{"compound": "HfIrAu", "space_group": "I4mm", "method": "DFT (r2SCAN)", "5d orbital population per Hf atom (occupied states)": 3.0, "occupied Hf 5d band centre relative to EF [eV]": -2.96, "5d orbital population per Ir atom (occupied states)": 8.1, "occupied Ir 5d band centre relative to EF [eV]": -2.42, "5d orbital population per Au atom (occupied states)": 9.6, "occupied Au 5d band centre relative to EF [eV]": -4.86}